Compound; Symmetry; System; Method; Remark; Volume per atom [Å3/atom]
Cu1.917Ag1.083PSe4; No. 31; chemically disordered alloy; DFT (r2SCAN); -; 21.9
Ga2Ni2Se5; No. 164; -; r²SCAN+rVV10; -; 20.3
In2YCsBr6; No. 146; -; DFT-LDA; doubtful: it relaxed to a cell whose proportions differ from the given one's by over 8%; 34.7
Cu2In2SO3; Cm; -; DFT (r2SCAN); doubtful: the cells may differ in a second way, such as a distortion that only some of them made, so their differences needn't come from the stated change; 14.7